We ran r²SCAN on Na2HgO2 in I4/mmm and found that its bulk modulus is 51 GPa. When Sn in P63/mmc is calculated with r²SCAN (remark: doubtful: two programs disagree under PBEsol), the crystal density is 5.577 g/cm3. Experiment gives Sn (phase not stated) a density of 7.3 g/cm³ (293 K, higher of two allotrope values). When Mg3Pd3Ga in R-3m is calculated with r²SCAN, the average volume per atom is 17.1 Å^3/atom. When MgSnP in C2/m is calculated with r2SCAN+rVV10, the reflectance at 450 nm is 35 %, the reflectance at 550 nm is 31 %, the reflectance at 633 nm is 33 % and the reflectance at 650 nm is 33 %. When Np3Si2 in P4/mbm is calculated with r²SCAN, the shortest Si–Si distance is 2.40 Å and the Np–Si nearest-neighbor distance is 3.05 Å. We ran PET-OMat-S (machine-learned potential) on IrCo3Al4 in P4/mmm and found that its min. optical phonon freq. at Γ (imag. as negative) is 98.86 cm⁻¹. When vulcanite CuTe (biaxially strained by +4.5% in the (001) plane) is calculated with r2SCAN+D3(BJ), the min. optical phonon freq. at Γ (imag. as negative) is 73.94 cm⁻¹. We ran HSE06 on orthorhombic YF3 in Pnma and found that its calculated E_g (direct) is 10.26 eV and its calculated E_gap with SO coupling is 10.26 eV. We ran r2SCAN+rVV10 on R-3m Bi2Te2Se(0001) on I4/m CsAgO(110) and found that its ideal work of separation is 0.30 J/m², its shortest interfacial contact distance is 3.61 Å and its interface dipole Δ is 1.58 eV. When Gd2Zn(SO4)2(TeO3)2 in P-1 is calculated with HSE06, the HSE06 bulk modulus is 46 GPa, the HSE06 shear modulus G is 24 GPa and the HSE06 Young's modulus is 62 GPa. We ran r²SCAN on ScZr2N3 in Immm and found that its electrical resistivity of a square nanowire 8 nm wide at room temperature (r2SCAN, with any SOC correction) is 20.2 uOhm cm, its Drude momentum relaxation time of electrons at room temperature in r2SCAN, with any spin-orbit coupling correction included is 7.8 fs, its phonon-limited electrical resistivity at 77 K from the Ziman formula is 0.82 uOhm cm, its ω_p (r2SCAN + SOC correction, if any) is 6.94 eV, its (1/ρ)(dρ/dT) of the phonon-limited resistivity at room temperature in r2SCAN with any SOC correction is 0.462 % per K and its resistivity along the most resistive direction divided by that along the least resistive (r²SCAN, any spin-orbit correction included) is 1.42. When the zinc-blende AlSb(110)/tetragonal CuGaS2(110) interface is calculated with r2SCAN+rVV10 with HSE06 band edges, the valence band offset of AlSb with respect to CuGaS2 is 0.570 eV and the conduction band offset of AlSb with respect to CuGaS2 is -0.0597 eV. When C16H16Au2Cl4CuN10 in C2/m is calculated with r2SCAN+rVV10, the EFG V_zz (Cu) is -13.7 ×10²¹ V/m², the η_Q(Cu) is 0.37, the absolute value of eQV_zz/h at the copper nucleus is 73.0 MHz and the highest zero-field quadrupole resonance frequency of the Cu nuclei is 37.4 MHz. When ZnScAlO4 in Imma is calculated with HSE06, the calculated E_g (direct) is 5.20 eV and the calculated E_gap with SO coupling is 5.19 eV. When amorphous Ge0.08Sb0.11Te0.697Se0.113 is calculated with r2SCAN+D3 (remark: a learned potential made the glass), the ΔE_f is 0.029 eV per atom. When Mn2CoGa3 in P4/mmm is calculated with r²SCAN, the magnetization μ_0M (r2SCAN) is 0.00 T.